Calculated properties

* monoclinic AlInSe3 (space group C2/m, monoclinic): DFT-HSE06 calculated energy gap 1.7 eV
* hexagonal Ni3LiB2 (space group P6_222, hexagonal): DFT-r2SCAN enthalpy of formation -0.3 eV/atom
* orthorhombic Bi2La4S9 (space group Pnma, orthorhombic), V(S), growth environment most conducive to this defect, lattice site 4c (0.5, 0.25, 0.61): r²SCAN+rVV10 with HSE06 band edges (remark: further charges may be stable) defect formation energy E^f for a mid-gap Fermi level 0.89 eV
* (312) monoclinic TaCsI6 surface (space group C2/c, monoclinic): r²SCAN+rVV10 γ_surf 0.2 J/m2
* YPd4ZnAl2 (space group R-3m): DFT-r2SCAN 4d orbital population per Y atom (occupied states) 1.8, occupied Y 4d band center relative to the Fermi level -2.14 eV, 4d orbital population per Pd atom (occupied states) 9.4, occupied Pd 4d band center relative to the Fermi level -3.55 eV, 3d orbital population per Zn atom (occupied states) 10, occupied Zn 3d band center relative to the Fermi level -7.62 eV
* Tl3Cu2O4 (space group C2/c): r²SCAN shifted to the HSE06 gap zero-frequency electronic refractive index 3.14, high-frequency dielectric constant ε_∞ 9.83, real refractive index (589 nm) 3.05, static electronic birefringence 0.421, optical birefringence at 589 nm 0.691, E_onset (direct absorption, α = 1/μm) 1.09 eV
* trigonal HgCdMgTe3 (space group P3m1, trigonal): PET-OMat-S (machine-learned potential) lowest optical phonon frequency at Γ (imaginary shown as negative) 23.08 cm^-1, direction-averaged lattice contribution to the thermal conductivity at 300 K 1.984 W/m·K, κ_L perpendicular to c at 300 K 2.290 W/m·K, κ_ph ∥ c at 300 K 1.372 W/m·K, isotopically pure lattice thermal conductivity κ_pure at 300 K, averaged over x, y and z 2.004 W/m·K
* Mg2GaTaN4 (space group Pmn21), at 300 K: DFT-r2SCAN phonon thermal conductivity 48 W/m·K, isotope-pure lattice thermal conductivity (LTC) 50 W/m·K, lattice thermal conductivity κ_L for 100 nm grains 16 W/m·K, lattice thermal diffusivity 21 mm²/s, ρc_v 2.34 MJ/(m³ K), heat-capacity-weighted mean anharmonic linewidth relative to frequency (%) 0.53
* monoclinic BiAsN (space group Cm, monoclinic): r²SCAN and r²SCAN+rVV10 high-frequency dielectric constant ε_∞ 10.1, ε_0 − ε_∞ 0.38, index of refraction (n) 3.17, refractive index anisotropy (Δn) 1.541, sub-bandgap reflectance 0.271, electronic polarisability 15.6 Å³ per formula unit
* CoRu3Sb9Te3 (space group R3): DFT-r2SCAN ρ 7.65 g/cc, energy relative to the most stable decomposition products 9 meV/atom, cohesive energy E_c 3.60 eV/atom
* monoclinic WCrO4 (space group P2_1/c, monoclinic): r²SCAN+U single-crystal elastic constant C46 -47.3 GPa
* rhombohedral UB2C (space group R-3m, rhombohedral): DFT-r2SCAN unscreened Drude plasma frequency ħω_p 1.83 eV, minimum unscreened ħω_p over polarizations 1.76 eV, lowest-energy plasmon 18.37 eV, solar absorptance of an opaque sample 50 %, light transmittance τ_v of a 10 nm layer 31 %, hyperbolic bandwidth 0.00 eV
* Ba(IO3)2 (space group C2/c): DFT-r2SCAN c-axis hole effective mass 1.1 m_0, hole effective mass perpendicular to the bc plane 7.8 m_0, hole eff. mass (b direction) 8.1 m_0
* orthorhombic Ru4Ta3Mg (space group Pmmm, orthorhombic): DFT-r2SCAN interband contribution to ε_2 at 3 eV 26, interband contribution to ε_2 at 5 eV 14
* tetragonal strontium hafnate, holes: HSE06 + spin-orbit coupling thermoelectric power (TEP) at 600 K with doping of 1e+18 per cubic centimetre 823 μV K⁻¹, thermoelectric power (TEP) at 600 K with doping of 1e+19 per cubic centimetre 625 μV K⁻¹, thermoelectric power (TEP) at 600 K with doping of 1e+20 per cubic centimetre 427 μV K⁻¹, thermoelectric power (TEP) at 600 K with doping of 1e+21 per cubic centimetre 232 μV K⁻¹
* triclinic Sn2Ni3Li5O10 (space group P-1, triclinic): r²SCAN+U closest Ni–O contact distance 1.94 angstrom, closest Li–O contact distance 1.97 angstrom, closest Sn–O contact distance 2.01 angstrom
* monoclinic NbZr2Mg3N6 (space group C2/m, monoclinic): DFT-r2SCAN Re(ε) at 633 nm 6.0, imaginary dielectric function ε_2(633 nm) 0.45
* tetragonal Zn2AgCu2 (space group P4/mbm, tetragonal): DFT-r2SCAN 3d orbital population per Cu atom (occupied states) 9.8, occupied Cu 3d band center relative to the Fermi level -3.30 eV, 4d orbital population per Ag atom (occupied states) 9.9, occupied Ag 4d band center relative to the Fermi level -5.05 eV, 3d orbital population per Zn atom (occupied states) 10, occupied Zn 3d band center relative to the Fermi level -7.66 eV
* tetragonal AlScCu2Se4 (space group I-42m, tetragonal): DFT-PBEsol lowest optical phonon frequency at Γ (imaginary shown as negative) 45.84 cm^-1
* Sr2AlNbO6 (space group Fm-3m), Nb vacancy: DFT-HSE06 (5-/-) level relative to the valence band maximum 1.85 eV, (5-/-) level's depth below the conduction band minimum 2.66 eV